Computed values

According to r2SCAN+rVV10, glassy (HfO2)0.777(SiO2)0.093(ZrO2)0.093(Ta2O5)0.036 (remark: a learned potential made the glass) has a Cahill-Pohl minimum thermal conductivity at 300 K of 0.93 W/(m K), a Cahill-Pohl minimum thermal conductivity at high temperature of 1.0 W/(m K), a longitudinal speed of sound of 4.85 km/s and a transverse speed of sound of 2.52 km/s.